Formula, Symmetry, Theory, Remark, Result
ordered Mg0.75Zn0.25Te, Cmmm, PBEsol, -, unit cell volume (16 atoms) 404.8 Å³; volume per atom 25.30 Å³
Ni2 O4 Zn1, I41/a, r2SCAN+U, -, unit cell volume (Z = 4) 275.2 Å³
Ge1 N8 Si3 Sn2, Cc, MACE-MPA-0 (machine-learned potential), -, volume of the conventional unit cell 728.2 Å³; number of formula units Z 4; volume per atom 13.00 Å³
SiGe, R-3m, GFN1-xTB (tight binding), -, conventional cell volume (hexagonal axes) 276.4 Å³; number of formula units Z 6
As1 Cu1 F1 Sr1, P4/nmm, HSEsol, -, unit cell volume 141.1 Å³; number of formula units Z 2
Cd2 Hg1 S1 Se1 Te2 Zn1, Pmm2, SevenNet-l3i5 (machine-learned potential), -, conventional cell volume 243.1 Å³; number of formula units Z 1; volume per atom 30.39 Å³
Cu1 Nd1 O3, Pnma, r2SCAN+U, -, unit cell volume 245.4 Å³; number of formula units Z 4
ordered Zr0.5Ti0.5O2, I41/amd, PBE, -, unit cell volume (24 atoms) 301.5 Å³
Al2 Ni4 Sc1 Ti1, P4/mmm, PBEsol, -, unit-cell volume 103.0 Å³; number of formula units Z 1; volume per atom 12.88 Å³
ScPbIO6, P312, r2SCAN, -, unit-cell volume (Z = 1) 132.0 Å³
SmPdGa, Pnma, r2SCAN, -, volume of the conventional unit cell (12 atoms) 243.2 Å³
CdI2-type manganese(II) iodide, -, r2SCAN+D4, -, unit cell volume (3 atoms) 102.0 Å³; volume per atom 34.01 Å³
cubic perovskite CsCdF3, Pm-3m, r2SCAN, -, conventional cell volume (Z = 1) 89.90 Å³; volume per atom 17.98 Å³
Cu2 Ta1 Ti1, P-6m2, EAM (force field), -, cell volume (Z = 1) 58.66 Å³
La4 Ni2 O9, P42/nnm, r2SCAN, -, conventional cell volume (Z = 2) 380.1 Å³; volume per atom 12.67 Å³
Al3 As3 In1 Sb1, Cm, PBEsol, -, cell volume 408.0 Å³; number of formula units Z 2
malayaite (CaSnSiO5), -, PBE+D3, -, volume of the unit cell 395.8 Å³; number of atoms in the cell 32
SrBeSi, Pnma, PBEsol, -, volume of the unit cell 261.1 Å³; number of formula units Z 4; volume per atom 21.76 Å³
Cr4 Pd1, Fmmm, PBEsol, -, volume of the unit cell (Z = 4) 238.9 Å³; volume per atom 11.94 Å³
NaNiO2 (sodium nickel oxide), P21/c, PBEsol, -, unit cell volume (Z = 2) 78.15 Å³
Mg2AsN3, Cmc21, PBEsol, -, unit cell volume (24 atoms) 290.2 Å³
Au1 Co1 Na2 O4, Amm2, MACE-MPA-0 (machine-learned potential), not the ground state, cell volume (Z = 2) 237.3 Å³
B2 nickel monoaluminide, Pm-3m, r2SCAN, -, volume of the conventional unit cell 23.43 Å³; number of formula units Z 1; volume per atom 11.72 Å³
rock-salt yttrium antimonide, Fm-3m, r2SCANh, -, cell volume 239.4 Å³; number of formula units Z 4